When CuMoO4 (P-1) (at 600 K) is calculated with DFT-r2SCAN, the κL along a in a single 100 nm grain is 1.7 W m-1 K-1, the lattice thermal conductivity along the b axis within a single 100 nm grain is 2.8 W m-1 K-1 and the lattice thermal conductivity κL of an individual 100 nm crystallite along the c axis is 2.2 W m-1 K-1.